Within DFT (r2SCAN), K₂Zn₃S₄ (space group P4̄m2) is found to have a total spin moment per formula unit of 0.00 μB.
CsGeF3 (space group R3m) was studied in DFT-PBE, where its total magnetic moment equals 0.00 μB per formula unit.
Within HSE06+D3, GaAlSb2 (space group R3m) is found to have a magnetic moment of 0.00 μB/formula unit.
KFeTe₂ (space group C2/c) was studied in mBJ, where its total spin moment equals 0.00 μB/formula unit.
FeAsO₄ (space group Pmn2₁) was studied in r²SCAN+U, where its total magnetic moment equals 0.00 μB per formula unit.
Within r²SCAN+rVV10, Tl₂SeS (space group Fmmm) is found to have a net magnetic moment of 0.00 μB per formula unit.
AgZn₂ (space group Fd3̄m) was studied in DFT (r2SCAN), where its total spin moment equals 0.00 μB per formula unit.
TiCoP (space group Pnma) was studied in DFT (r2SCAN), where its net moment per formula unit equals 0.00 μB.
ZrReS₂Te₂ (space group P6̄m2) was studied in DFT (LDA), where its net magnetic moment per formula unit equals 0.22 μB.
Mn₄Co (space group I4/mmm) was studied in DFT (r2SCAN), where its net magnetic moment per formula unit equals 0.00 μB.
Within hybrid DFT (HSE06), chalcopyrite CaGeN₂ is found to have a total spin moment of 0.00 μB/formula unit.
Within DFT (r2SCAN), Mg3Ru2 (space group P4132) is found to have a total magnetic moment per formula unit of 0.00 μB.
Within DFT (r2SCAN), Fe12Rh16Ga3 (space group Fm-3m) is found to have a magnetic moment of 53.75 μB per formula unit.
UN (space group Fm3̄m) was studied in MS-B86bl, where its net moment equals 1.16 μB/formula unit.
Within PBEsol+SOC, KUO₃ (space group Pm3̄m) (remark: other calculations of this phase find no net moment) is found to have a net magnetic moment of 0.76 μB/formula unit.
Within DFT (r2SCAN), Ti6Ir5Pt (space group C2/m) is found to have a total spin moment per formula unit of 0.00 μB.
Within r²SCAN+rVV10, Lu6PtCl10 (space group P-1) is found to have a total magnetic moment of 0.00 μB/formula unit.
Within r²SCAN+rVV10, La₂Yb₂Te₅ (space group Pnma) (remark: the magnetic order is undecided) is found to have a magnetic moment of 0.13 μB per formula unit.
Within DFT (r2SCAN), CrFe₃As₄ (space group Pm) is found to have a magnetic moment of 0.00 μB per formula unit.
Within DFT (r2SCAN), Li3ZrB4H (space group P-6m2) is found to have a total magnetic moment per formula unit of 0.00 μB.
Within r²SCAN+rVV10, Cs₂RbInO₃ (space group C2/m) is found to have a magnetic moment of 0.00 μB per formula unit.
chalcostibite CuSbS₂ (space group Pnma) was studied in DFT-PBE, where its net moment equals 0.00 μB per formula unit.
Within DFT (r2SCAN), Y₂CrO₆ (space group P2₁/m) is found to have a total spin moment of 0.00 μB/formula unit.
Within AM05, TlNiF₆ (space group R3̄) (remark: other calculations of this phase find no net moment) is found to have a total magnetic moment of 1.00 μB per formula unit.